Simulation summary

monoclinic Ba2Si3O8 (#4); HSE06; computed band gap 6.28 eV
monoclinic CoSO4·H2O (#15); r2SCAN+U; isochoric specific heat at 298 K 0.737 J/(g K)
monoclinic UPbK2S4 (#10); r2SCAN+rVV10; energy above hull 0.0 meV/atom; cohesive energy 4.39 eV/atom; density 4.95 g/cm³; formation energy with spin-orbit coupling -1.449 eV/atom
monoclinic GeIrO4 (#14); r²SCAN; net magnetic moment 0.00 μB/atom
orthorhombic C2H3P (#36); vdW-DF-cx; volume 13.3 Å³/atom
tetragonal Bi2GaIn(110) surface (#122), 4.6 Å thin film; HSE06; computed smallest direct gap 1.495 eV
KHClF (Ima2); r²SCAN; formation energy -1.94 eV/atom
KCeO2 (R-3m); r2SCAN+U shifted to the HSE06 gap; refractive index at long wavelengths 1.85; electronic permittivity 3.42; refractive index at 589 nm 1.89; birefringence at long wavelengths 0.093; birefringence at 589 nm 0.102; onset of direct absorption at 1 per μm 2.84 eV
orthorhombic Sc2S3(010) surface (#70), 5.1 Å thin film; HSE06; computed smallest direct gap 2.740 eV; vs experiment: bulk Sc2S3 (Fddd): band gap = 2.8 eV
monoclinic SnZnLi2Te4 (#7); r2SCAN+rVV10; band centre from the valence band top (filled shells, Te 5s) -10.58 eV; electrons per atom (filled shells, Te 5p) 4.8; band centre from the valence band top (filled shells, Te 5p) -1.79 eV
tetragonal Zn8Cu4Ca (#139); r²SCAN; plasma frequency 5.47 eV; rms Fermi velocity 7.12 ×10⁵ m/s; resistivity times mean free path 13.0 ×10⁻¹⁶ Ω m²; lowest plasma frequency 5.46 eV; highest plasma frequency 5.48 eV; resistivity times mean free path along best axis 12.3 ×10⁻¹⁶ Ω m²
hexagonal Ni2La2GeP (#187); r²SCAN; mean Bader charge (La) 1.54 e; mean Bader charge (Ni) -0.45 e; mean Bader charge (Ge) -0.92 e; mean Bader charge (P) -1.26 e
wurtzite GeSi (#186), temperature: 300; r²SCAN; lattice thermal conductivity along c at 300 K by the Boltzmann equation in r2SCAN 97.88 W/(m K); rise in the lattice thermal conductivity in r2SCAN at 300 K with one isotope of each element 42.6 %
orthorhombic Sn3In2Ca3 (#63); r²SCAN; formation energy -0.55 eV/atom
orthorhombic RhYbB4 (#55); r²SCAN; elastic constant (C44) 138 GPa; elastic constant (C55) 145 GPa; elastic constant (C66) 202 GPa
orthorhombic FeNb2Si2 (#71); r²SCAN; shear modulus 112 GPa; Young's modulus 284 GPa; Poisson ratio 0.26; density 6.90 g/cm³; hydrostatic bulk modulus 198 GPa; universal anisotropy index 0.46
orthorhombic FeMnZr6 (#38); r²SCAN; mean Bader basin volume (Zr) 20.2 Å³; mean Bader basin volume (Mn) 22.9 Å³; mean Bader basin volume (Fe) 21.6 Å³
rhombohedral Al2LiRbCl8 (#148); r2SCAN+rVV10; energy above hull 0.0 meV/atom; cohesive energy 3.74 eV/atom; density 2.39 g/cm³
cubic UPbF6 (#225); r2SCAN+U; energy above hull 99 meV/atom; density 4.64 g/cm³
monoclinic Zn4Cu2Y3 (#12); r²SCAN; interband ε2 (0.5 eV) 73; interband ε2 (0.75 eV) 48; interband ε2 (1 eV) 30; interband ε2 (1.25 eV) 22; interband ε2 (1.5 eV) 15; interband ε2 (2 eV) 7.8
ZrTeSe (P3m1); r2SCAN+rVV10; interband onset 0.64 eV; plasmonic quality −ε1/ε2 at 633 nm 0.24; sunlight absorbed by an opaque piece 58 %; daylight through a 10 nm film 52 %; width of hyperbolic range 0.00 eV; mean interband ε2 from 800 to 2500 nm 10
tetragonal TiAl(101)/orthorhombic ZnGeN2(010) junction; r2SCAN+rVV10; shortest distance across 1.94 Å; interface dipole -0.336 eV
orthorhombic SnMgBa2S5 (#36); r2SCAN+rVV10 shifted to the HSE06 gap; refractive index at 589 nm (along a) 2.51; refractive index at 589 nm (along b) 2.32; refractive index at 589 nm (along c) 2.60
tetragonal LiBSe2 (#122), at p = 4.5 GPa; PBEsol; static dielectric constant 8.4